* Ba3Zn5 (space group P6_3/mmc): r2SCAN volume of the conventional unit cell (Z = 2) 442.1 Å³, volume per atom 27.63 Å³
* Y3Pd(PO4)4 (space group P1): r2SCAN volume of the conventional unit cell 276.2 Å³, number of atoms in the cell 24